DFT results

crystal, symmetry, functional, result
SrPd2SnBi, P4/nmm, r2SCAN, nearest neighbours (Pd–Sn) 2.69 Å; nearest neighbours (Pd–Bi) 2.74 Å; nearest neighbours (Sr–Bi) 3.55 Å
GaO6Sr2Ta, I4/m, r2SCAN, nearest neighbours (Ga–O) 1.98 Å; nearest neighbours (Ta–O) 1.98 Å; nearest neighbours (Sr–O) 2.64 Å
Al2SnY5, I4/mcm, r2SCAN, nearest neighbours (Al–Al) 2.81 Å; nearest neighbours (Y–Al) 3.08 Å; nearest neighbours (Y–Sn) 3.31 Å
Cs4KI5, I4/mmm, r2SCAN+rVV10, nearest neighbours (K–I) 3.57 Å; nearest neighbours (Cs–I) 3.73 Å
Ca3MgSe4, P4/mmm, r2SCAN+rVV10, nearest neighbours (Mg–Se) 2.78 Å; nearest neighbours (Ca–Se) 2.84 Å
CuS2Y, P-42_1m, r2SCAN, nearest neighbours (Cu–S) 2.44 Å; nearest neighbours (Y–S) 2.66 Å
Fe3SnTi2, P6_3/mmc, r2SCAN, nearest neighbours (Fe–Fe) 2.35 Å; nearest neighbours (Fe–Sn) 2.59 Å; nearest neighbours (Ti–Fe) 2.91 Å
Al4BaZn9, I4/mcm, r2SCAN, nearest neighbours (Zn–Zn) 2.59 Å; nearest neighbours (Zn–Al) 2.61 Å; nearest neighbours (Ba–Zn) 3.57 Å
Au12Cu6Mn, R-3, r2SCAN, nearest neighbours (Cu–Au) 2.68 Å; nearest neighbours (Mn–Au) 2.85 Å
AgAlPd2, P4/mmm, r2SCAN, nearest neighbours (Pd–Al) 2.57 Å; nearest neighbours (Pd–Ag) 2.87 Å
HfLi2O6Te, R3, r2SCAN, nearest neighbours (Te–O) 1.91 Å; nearest neighbours (Li–O) 1.99 Å; nearest neighbours (Hf–O) 2.04 Å
La8P3Se5, R-3m, r2SCAN+rVV10, nearest neighbours (La–P) 2.95 Å; nearest neighbours (La–Se) 3.03 Å
AuCeKSe3, Cmcm, r2SCAN+rVV10, nearest neighbours (Au–Se) 2.55 Å; nearest neighbours (Ce–Se) 2.89 Å; nearest neighbours (K–Se) 3.30 Å
Ba2PdPtGa6, R-3m, r2SCAN, nearest neighbours (Pd–Ga) 2.46 Å; nearest neighbours (Pt–Ga) 2.58 Å; nearest neighbours (Ba–Ga) 3.54 Å
AgNSc2Ti, P4/mmm, r2SCAN, nearest neighbours (Ti–N) 2.06 Å; nearest neighbours (Sc–N) 2.22 Å; nearest neighbours (Sc–Ag) 3.03 Å
Br8Mn3Rb2, R-3m, r2SCAN+U+rVV10, nearest neighbours (Mn–Br) 2.68 Å; nearest neighbours (Rb–Br) 3.34 Å
palmierite-type Ba3Nb2O8, R-3m, r2SCAN, nearest neighbours (Nb–O) 1.84 Å; nearest neighbours (Ba–O) 2.57 Å
HfZr3Cu2, P4/mmm, r2SCAN, nearest neighbours (Zr–Cu) 2.83 Å; nearest neighbours (Hf–Zr) 3.14 Å
BaLaN3Zr, P2_1/m, r2SCAN, nearest neighbours (Zr–N) 2.09 Å; nearest neighbours (La–N) 2.52 Å; nearest neighbours (Ba–N) 2.84 Å
Ir2RuY3, P-3m1, r2SCAN, nearest neighbours (Y–Ir) 2.93 Å; nearest neighbours (Y–Ru) 2.95 Å
La2Ru3Zn, R-3m, r2SCAN, nearest neighbours (Ru–Zn) 2.71 Å; nearest neighbours (La–Ru) 3.18 Å
AsPdZr4, P4/mcc, r2SCAN, nearest neighbours (As–As) 2.76 Å; nearest neighbours (Pd–Pd) 2.76 Å; nearest neighbours (Zr–As) 2.84 Å
RuZr2, I4/mmm, r2SCAN, nearest neighbours (Zr–Ru) 2.83 Å
AsCuMn, Pnma, r2SCAN, nearest neighbours (Cu–As) 2.44 Å; nearest neighbours (Mn–As) 2.56 Å
MnFeGe, Pnma, r2SCAN, nearest neighbours (Fe–Ge) 2.38 Å; nearest neighbours (Mn–Ge) 2.56 Å
C3H9Cl2CuNO2, P2_1/c, r2SCAN+rVV10, nearest neighbours (Cu–Cl) 2.25 Å
CoCuIrTa, F-43m, r2SCAN, nearest neighbours (Co–Cu) 2.61 Å; nearest neighbours (Ta–Co) 2.61 Å; nearest neighbours (Ta–Ir) 2.61 Å
FeGaInO4, Imma, r2SCAN+U, nearest neighbours (Ga–O) 1.88 Å; nearest neighbours (Fe–O) 2.15 Å; nearest neighbours (In–O) 2.16 Å
Rb2NaAl3F12, P21/m, r2SCAN, nearest neighbours (Al–F) 1.74 Å; nearest neighbours (Na–F) 2.23 Å; nearest neighbours (Rb–F) 2.73 Å
S2Se4TiV2, P3m1, r2SCAN+rVV10, nearest neighbours (Ti–S) 2.44 Å; nearest neighbours (V–Se) 2.49 Å
NiTe2Y, P2/m, r2SCAN+rVV10, nearest neighbours (Ni–Te) 2.50 Å; nearest neighbours (Y–Te) 3.05 Å
LiO5PbPu, C2/c, r2SCAN+U, nearest neighbours (Pu–O) 1.86 Å; nearest neighbours (Li–O) 1.99 Å; nearest neighbours (Pb–O) 2.30 Å